Calculated properties

1. Mg2NF in I41/amd, interstitial Mg, in the growth that favours it most: r2SCAN with HSE06 band edges (remark: further charges may be stable) defect formation energy of the +2 charge state for EF at the valence band edge -0.21 eV, defect formation energy of the +1 charge state for EF at the valence band edge 3.20 eV, defect formation energy of the 0 charge state for EF at the valence band edge 6.43 eV
2. double perovskite strontium yttrium tantalate, Ti(Ta) center, growth conditions giving the lowest defect formation energy: r2SCAN with HSE06 band edges (remark: further charges may be stable) defect formation energy of the +1 charge state for EF at the valence band edge 0.57 eV, defect formation energy of the 0 charge state for EF at the valence band edge 1.54 eV, defect formation energy of the -1 charge state for EF at the valence band edge 2.79 eV, defect formation energy of the -2 charge state for EF at the valence band edge 8.05 eV
3. MgZnO2 in Pmc21, interstitial O, in the growth that favours it most: r2SCAN with HSE06 band edges (remark: further charges may be stable) defect formation energy of the +1 charge state for EF at the valence band edge 1.76 eV, defect formation energy of the 0 charge state for EF at the valence band edge 2.47 eV, defect formation energy of the -2 charge state for EF at the valence band edge 8.53 eV
4. Mg2(SeO3)F2 in Pnma, Mg(i) center, growth conditions giving the lowest defect formation energy: r2SCAN with HSE06 band edges (remark: further charges may be stable) defect formation energy of the +2 charge state for EF at the valence band edge -2.34 eV, defect formation energy of the +1 charge state for EF at the valence band edge 1.15 eV, defect formation energy of the 0 charge state for EF at the valence band edge 4.70 eV
5. Na3Ag3W2O6F6 in R-3, O(F) center, reservoirs: phases into which the host would decompose: r2SCAN with HSE06 band edges (remark: further charges may be stable) defect formation energy of the 0 charge state for EF at the valence band edge 1.10 eV, defect formation energy of the -1 charge state for EF at the valence band edge 2.38 eV
6. ordered Mg0.5Hg0.5S in P3m1, H(i) center, growth conditions giving the lowest defect formation energy: r2SCAN with HSE06 band edges defect formation energy of the +1 charge state for EF at the valence band edge 0.07 eV, defect formation energy of the 0 charge state for EF at the valence band edge 1.78 eV, defect formation energy of the -1 charge state for EF at the valence band edge 3.58 eV
7. BeSiAsP in Cc, Be(Si) center, growth conditions giving the lowest defect formation energy: r2SCAN with HSE06 band edges (remark: further charges may be stable) defect formation energy of the 0 charge state for EF at the valence band edge 1.63 eV, defect formation energy of the -1 charge state for EF at the valence band edge 1.89 eV, defect formation energy of the -2 charge state for EF at the valence band edge 2.47 eV
8. barium calcium carbonate (BaCa(CO3)2) in P321, O(i) center, growth conditions giving the lowest defect formation energy: r2SCAN with HSE06 band edges defect formation energy of the +1 charge state for EF at the valence band edge 2.24 eV, defect formation energy of the 0 charge state for EF at the valence band edge 2.77 eV, defect formation energy of the -1 charge state for EF at the valence band edge 5.17 eV, defect formation energy of the -2 charge state for EF at the valence band edge 8.56 eV